Calculated properties

Compound  Symmetry  System  Method  Remark  Result  measured
hexagonal InRhSc  P-62m  -  r2SCAN  -  shear modulus 34.1 GPa; elastic modulus 93.4 GPa; Poisson's ratio 0.37; mass per unit volume 7.82 g/cm3; bulk modulus (K) 115 GPa; universal anisotropic index 0.90  -
Fe0.375Cd0.625Se  P63mc  random solid solution  r2SCAN+rVV10  -  E_f -0.5 eV atom⁻¹  -
BaTiRuO6  P-31m  -  PBEsol  -  cell volume per atom 14 Å3/atom  -
RbMoF6  Immm  -  r2SCAN+U  -  cell volume per atom 26 Å3/atom  -
Ba2DyOsO6  Fm-3m  -  r2SCAN  -  valence-band separation E_v1 − E_v2 within the VBM spin channel 0.33 eV  -
Rb2NaNpO4  P2/m  -  r2SCAN  -  effective electron mass in the b direction 3.9 mₑ  -
(10-10)-oriented trigonal ErO8P2Rb3 surface  P-3m1  outermost layer Rb (out of RbPO), subsurface O, PO (out of RbPO) and 2 O  r2SCAN  -  position of filled surface states above the valence band edge 0.66 eV; directionally averaged tensile surface stress 0.9 N/m  -
γ′-Ni3Al  Pm-3m  -  r2SCAN0  -  bulk modulus 192 GPa  bulk modulus 174 GPa
wurtzite OZn  P63mc  H_i–Na_Zn complex  HSE06  -  total spin moment for q = 0 0 μ_B  -
triclinic RhS3Ti  P1  -  r2SCAN+rVV10  -  net magnetic moment μ 0.0 μB per atom  -
AgCuSb  F-43m  -3% biaxial strain in the (001) plane  r2SCAN  doubtful  energy difference ΔE with respect to the unstrained lattice 9.369 meV atom⁻¹  -
LaCoAl2  Cmcm  -  r2SCAN  -  elastic constant C44 53.4 GPa; elastic constant C55 80.1 GPa; elastic constant C66 45.9 GPa  -
trigonal Cd2S2SnTe  P3m1  -  r2SCAN  -  mass per unit volume 6.139 g/cm3; avg. NN distance r_NN 2.819 angstrom; a-axis lattice constant 4.087 angstrom; unit-cell parameter c 10.01 angstrom; average distance from the Cd site to its 6 nearest neighbors 2.842 angstrom  -
hexagonal O3W  P63/mcm  -  rSCAN  doubtful: it includes the strain energy of another functional's geometry  E_f -2.3 eV atom⁻¹  O3W (distorted ReO3 type): formation enthalpy -200 kcal/mol (298 K)
Zr(SO4)2  Pnma  holes  HSE06+SOC  The holes are so heavy that they may hop rather than move in bands, which the calculation assumes  thermopower at 900 K for a doping level of 1e+18 cm⁻³ 862 μV/K; thermopower at 900 K for a doping level of 1e+19 cm⁻³ 664 μV/K; thermopower at 900 K for a doping level of 1e+20 cm⁻³ 465 μV/K; thermopower at 900 K for a doping level of 1e+21 cm⁻³ 267 μV/K  -
Sc2GeS  R-3m  -  r2SCAN  -  lowest optical-branch frequency at the BZ center (negative for an imaginary mode) 183.5 cm^-1  -
orthorhombic perovskite NbO3Sr  -  -  r2SCAN  -  ρ × λ (worst axis) 15.0 ×10⁻¹⁶ Ω m²  -
rock-salt RbH  Fm-3m  electrons  HSE06+SOC  -  thermopower at 600 K for a doping level of 1e+18 cm⁻³ -611 μV/K; thermopower at 600 K for a doping level of 1e+19 cm⁻³ -413 μV/K; thermopower at 600 K for a doping level of 1e+20 cm⁻³ -222 μV/K; thermopower at 600 K for a doping level of 1e+21 cm⁻³ -74 μV/K  -
hexagonal La2O2S  P63/mmc  -  r2SCAN  -  principal EFG component V_zz at the La site -0.06 ×10²¹ V/m²; La-site field-gradient asymmetry parameter 0.00; absolute value of the nuclear quadrupole coupling constant of lanthanum 0.299 MHz; highest ν_NQR(La) 0.064 MHz; principal EFG component V_zz at the O site -0.96 ×10²¹ V/m²; O-site field-gradient asymmetry parameter 0.00  -
cubic Ba3O12SrTc2Ti2  Pn-3m  -  r2SCAN  -  cell volume per atom 13 Å3/atom  -
rhombohedral CuNi2Sn3  R-3c  -  WC  -  N(E) within ~0.4 eV of E_F 0.478 states/eV per atom  -
hexagonal H13LiMg4Os2  P63/mmc  Al_Mg center, 4e site (0, 0, 0.15), in equilibrium with the decomposition products of the host  r2SCAN with HSE06 band edges  further charges may be stable  E_form at the VBM (q = +1) -0.82 eV  -
monoclinic C10H10Na2O8S2  P21/c  electron self-trapping  r2SCAN+rVV10  the carrier may be free  self-trapping energy E_ST 0.31 eV; level depth from the CBM (E_CBM − E) 0.74 eV; lattice distortion energy 0.43 eV  -
Y2HfCu4Ge4  Immm  -  r2SCAN  -  unscreened plasma frequency 3.39 eV; rms Fermi velocity ⟨v_F²⟩^(1/2) 5.27 ×10⁵ m/s; λ × ρ_0 25.3 ×10⁻¹⁶ Ω m²; plasma frequency along the direction where it is lowest 2.57 eV; maximum plasma frequency 3.86 eV; ρλ along the most favorable axis 21.9 ×10⁻¹⁶ Ω m²  -